Computed values

cubic RhAl3 in No. 221 / PBEsol / density of states N(E) averaged over approximately EF ± 0.2 eV 0.309 states/eV per atom / Fermi-surface average of vF 6.261 10⁵ m/s / Voigt–Reuss–Hill shear modulus 52.19 GPa / modulus of elasticity (Hill average) 140.1 GPa / elastic constant C11 216.4 GPa / elastic constant C12 112.8 GPa
tetragonal ordered Cd0.5Zn0.5S in No. 115, at 2 GPa / PET-MAD-S 1.6+D3(BJ) (machine-learned potential) / isotropic average of the lattice thermal conductivity tensor at room temperature 11.62 W/m·K / phonon thermal conductivity perpendicular to the c-axis at room temperature 12.62 W/m·K / κL along the c axis at room temperature 9.616 W/m·K / lattice thermal conductivity (κxx + κyy + κzz)/3 at room temperature with one isotope per element 12.37 W/m·K
monoclinic Fe3Se2S4 in No. 14, temperature: 600, doping: 21 / r²SCAN with spin-orbit coupling / conductivity mass for n-type doping of 10²¹ cm⁻³ at 600 K 2.18 m_e / doping-optimized n-type power factor at 600 K for a 10 fs scattering time 60.3 μW/(cm K²) / n-type PF_max (best axis, 600 K, τ = 10 fs) 70.8 μW/(cm K²) / conductivity mass for p-type doping of 10²¹ cm⁻³ at 600 K 2.78 m_e / p-type PF_max (600 K, τ = 10 fs) 33.1 μW/(cm K²) / p-type PF_max (best axis, 600 K, τ = 10 fs) 34.9 μW/(cm K²)
orthorhombic HfAl3 in No. 69 / PBE / density of states N(E) averaged over approximately EF ± 0.4 eV 0.335 states/eV per atom
trigonal GeO2 in No. 164 / r²SCAN+U+rVV10 / net spin moment 0.00 μB/atom
orthorhombic AlSbO4 in No. 65 / optB86b-vdW / calculated band gap 1.71 eV
hcp Ag in P63/mmc / LDA / density of states N(E) averaged over approximately EF ± 0.2 eV 0.276 states/eV per atom / Fermi-surface average of vF 12.88 10⁵ m/s
stannite-type CuZn2GaS4 / r²SCAN+rVV10 / calculated band gap 1.78 eV
tetragonal LaAuO in No. 129 / PBE / E_f -2.22 eV atom⁻¹
tetragonal NaInH4 in No. 88 / r2SCAN / wavenumber of the most intense Raman band in the 1500–3000 cm⁻¹ region 1644 cm^-1 / Raman scattering efficiency of the strongest peak in the 1500–3000 cm⁻¹ range 1119.9 10⁻⁹ per cm and steradian / Raman efficiency summed over all non-longitudinal modes between 1500 and 3000 cm⁻¹ 1583.9 10⁻⁹ per cm and steradian / integrated intensity of the strongest Raman peak between 1500 and 3000 cm⁻¹ relative to the whole spectrum 45 %
orthorhombic MnFe7B4 in No. 35 / PBEsol / volume per atom 8.6 Å³/atom
BaCu2SiO4 in I4/mcm / r2SCAN / D_calc 4.57 g/cm^3 / crystal binding energy relative to isolated atoms 5.38 eV atom⁻¹